Computed values

At the PET-OMat-S (machine-learned potential) level, hexagonal BaAu₂Cu₃ (#191) shows a formation energy of -0.2 eV per atom.
According to DFT (r2SCAN), the (100) surface of cubic YCr₂Al₂₀ (#227) (Y (out of YAl₄) termination above 4 Al and, on the other side, 2 Al termination above 4 Al (out of YAl₄) and 2 Al) has an average surface energy of the two slab faces of 1.13 J/m² and a tensile surface stress averaged over both faces and all in-plane directions of 2.5 N/m.